Computed values

rhombohedral BiFeO3 (space group R3c)
functional: r2SCAN+U
average atomic basin volume of bismuth from Bader analysis: 17.8 Å^3
average atomic basin volume of iron from Bader analysis: 7.7 Å^3
average atomic basin volume of oxygen from Bader analysis: 12.4 Å^3

monoclinic Ag1 Ga3 Sc6 (space group P21/m)
functional: r²SCAN
average atomic basin volume of scandium from Bader analysis: 13.4 Å^3
average atomic basin volume of silver from Bader analysis: 32.1 Å^3
average atomic basin volume of gallium from Bader analysis: 29.5 Å^3

rhombohedral Ag3 Cs1 K2 P2 (space group R-3m)
functional: r2SCAN+rVV10
average atomic basin volume of cesium from Bader analysis: 36.5 Å^3
average atomic basin volume of potassium from Bader analysis: 21.0 Å^3
average atomic basin volume of silver from Bader analysis: 24.4 Å^3
average atomic basin volume of phosphorus from Bader analysis: 31.8 Å^3

orthorhombic Ir3 Mg1 Y3 Zn2 (space group Amm2)
functional: r²SCAN
average atomic basin volume of yttrium from Bader analysis: 15.0 Å^3
average atomic basin volume of magnesium from Bader analysis: 6.3 Å^3
average atomic basin volume of iridium from Bader analysis: 30.5 Å^3
average atomic basin volume of zinc from Bader analysis: 15.7 Å^3